zinc blende BeSe / RS-DDH / calculated widest gap near the Fermi level 3.757 eV / calculated gap between filled and empty levels 3.757 eV; vs experimental value: band gap 4.2 eV